First-principles data

| formula | symmetry | case | lab value | method | remark | result |
|---|---|---|---|---|---|---|
| Mo$_{2}$N (101) [I4$_{1}$/amd] with a TaSi$_{2}$ (10-10) [P6$_{4}$22] overlayer | - | - | - | r2SCAN+rVV10 | - | work of interfacial separation 5.24 J m⁻²; closest atomic contact across the interface 2.15 Å; contact potential across the interface 0.210 eV |
| Ca2NbN3 | C2/c | holes | - | r2SCAN with spin–orbit coupling | - | thermopower S with 1e+18 carriers/cm³ at room temperature 457 uV/K; thermopower S with 1e+19 carriers/cm³ at room temperature 263 uV/K; thermopower S with 1e+20 carriers/cm³ at room temperature 102 uV/K; thermopower S with 1e+21 carriers/cm³ at room temperature 26 uV/K |
| L21 InAg$_{2}$Sc | - | - | - | r2SCAN | - | scandium 3d density of states at the Fermi energy per eV per scandium atom 0.90; silver 4d density of states at the Fermi energy per eV per silver atom 0.047; indium 5s density of states at the Fermi energy per eV per indium atom 0.020; indium 5p density of states at the Fermi energy per eV per indium atom 0.29 |
| Ag8Zr | I4/mmm | - | - | EAM (force field) | - | bulk elastic modulus 93 GPa |
| Zn$_{2}$MgSe$_{3}$ | Cc, #9 | - | - | r2SCAN | - | root mean square displacement (RMSD) of Mg along the crystallographic a axis at 298 K 0.117 Å; u$_{rms}$(Mg) along b at 298 K 0.117 Å; rms thermal displacement of Mg atoms parallel to c at 298 K 0.120 Å; root mean square displacement (RMSD) of Zn along the crystallographic a axis at 298 K 0.116 Å; u$_{rms}$(Zn) along b at 298 K 0.116 Å; rms thermal displacement of Zn atoms parallel to c at 298 K 0.118 Å |
| C10H11MnO3 | P21/m | - | - | r2SCAN+rVV10 | - | C$_{44}$ 4.3 GPa; C$_{55}$ 8.4 GPa; C$_{66}$ 8.8 GPa; C$_{15}$ 2.8 GPa; C$_{25}$ -0.6 GPa; C$_{35}$ 1.6 GPa |
| Au$_{3}$MgSr$_{2}$Sb$_{4}$ | P-4m2, #115 | - | - | r2SCAN+rVV10 | - | V$_{zz}$(Sr) 1.79 ×10²¹ V/m²; η$_{Q}$(Sr) 0.13; Sr quadrupolar coupling constant C$_{Q}$ (absolute value) 13.2 MHz; highest nuclear quadrupole resonance frequency of strontium 2.19 MHz; V$_{zz}$(Mg) -0.70 ×10²¹ V/m²; η$_{Q}$(Mg) 0.00 |
| AlMg$_{2}$Ca$_{5}$ | Pbam, #55 | - | - | r2SCAN | - | σ$_{abs}$/V for a small spherical nanoparticle in water at λ = 400–700 nm 46 μm²/μm³; σ$_{abs}$/V for a small spherical nanoparticle in water at λ = 700–1350 nm 5.1 μm²/μm³ |
| GdLi$_{3}$At$_{6}$ | C2, #5 | - | - | r2SCAN+rVV10 | - | net magnetic moment μ 0.70 μB per atom |
| TiMn$_{2}$S$_{6}$ | P-3m1, #164 | - | - | r2SCAN+rVV10 | - | E$_{hull}$ 1 meV per atom; E$_{coh}$ 4.40 eV/atom; ρ$_{calc}$ 3.47 g/cm3 |
| CsRb2CaF5 | Immm | - | - | r2SCAN | - | E$_{hull}$ 16 meV per atom; E$_{coh}$ 4.30 eV/atom; ρ$_{calc}$ 3.82 g/cm3 |
| BaMnSe$_{2}$O$_{8}$ | R-3, #148 | - | - | HSE06 | - | calculated bandgap 3.98 eV |
| InNi$_{6}$Nb | P4/mmm, #123 | - | - | r2SCAN | - | In quadrupolar coupling constant C$_{Q}$ (absolute value) 19.2 MHz; highest nuclear quadrupole resonance frequency of indium 3.20 MHz |
| VNaH$_{3}$BP$_{2}$O$_{10}$ | C2/c, #15 | - | - | r2SCAN+U shifted to the HSE06 gap | - | E$_{onset}$ (direct absorption, α = 1/μm) 4.82 eV; calculated energy difference ΔE (absorption onset minus band gap) 1.34 eV; E$_{onset}$ (direct absorption, α = 10/μm) 5.48 eV; direct-transition absorption coefficient α(589 nm) 0.00 per μm; ideal solar conversion efficiency of a 0.5 micron thick PV cell without phonon-assisted absorption 0.0 % |
| (Bi$_{0.3665}$Sb$_{0.6335}$)$_{2}$Te$_{3}$ | R-3m, #166 | random-alloy phase | - | HSE06 | - | conduction band edge near k = (0, 0.07, 1.04) relative to the VBM 0.72 eV; gap from the valence-band maximum to the conduction-band edge at zone-boundary k = (0.5, 0, 0.5) 0.83 eV; conduction band edge near k = (0.07, 0.07, 0) relative to the VBM 0.83 eV; conduction band edge near k = (0.23, 0, 0.8) relative to the VBM 0.93 eV |
| barium pentafluoroaluminate (BaAlF$_{5}$) | C2/c, #15 | - | - | r2SCAN | - | average Bader volume of Ba 24.0 Å3; average Bader volume of Al 3.0 Å3; average Bader volume of F 14.2 Å3 |
| CrSO$_{4}$·3H$_{2}$O | Cc, #9 | - | - | r2SCAN+U | - | C$_{44}$ 10.4 GPa; C$_{55}$ 21.3 GPa; C$_{66}$ 18.2 GPa; C$_{15}$ -4.0 GPa; C$_{25}$ -1.3 GPa; C$_{35}$ -13.0 GPa |
| N$_{6}$H$_{15}$Ta$_{2}$Cl$_{7}$ | Cmcm, #63 | - | - | r2SCAN+rVV10 | - | conduction-band effective mass 3.50 m₀ |
| AlIn$_{2}$ScN$_{4}$ | R3m, #160 | - | - | MACE-MPA-0 (machine-learned potential) | - | elastic stiffness coefficient c$_{44}$ 93.60 GPa; Poisson's ratio ν$_{H}$ in the Hill approximation 0.270; v$_{L}$ (polycrystal) 7.120 km/s; transverse sound velocity v$_{t}$ of the polycrystalline aggregate 3.996 km/s; θ$_{D}$^el 586.6 K |
| AlInAg$_{2}$O$_{2}$Se$_{2}$ | P1, #1 | - | - | HSE06 | - | calculated lowest direct band-gap energy E$_{dir}$ 1.397 eV |
| In$_{2}$SeS | P6$_{3}$mc, #186 | isolated sheet, 2 monolayers | - | rVV10 | - | cleavage energy 0.34 J m⁻² |
| Ca2RhH5 | I4mm | - | Ca2RhH5 (fluorite-type metal lattice, Fm-3m): density 3.4 g/cm³ | r2SCAN | - | G 39.1 GPa; modulus of elasticity 94.1 GPa; Poisson coefficient 0.20; ρ$_{calc}$ 3.35 g/cm3; bulk modulus B 53.1 GPa; universal elastic anisotropy (A$_{U}$) 0.14 |
| VRu$_{2}$Si | Fm-3m, #225 | - | - | AM05 | in its own antiferromagnetic order | net magnetic moment μ 0.00 μB per atom |
| V5S8 | C2/m | - | - | r2SCAN | - | volume per atom 19.2 Å³ per atom |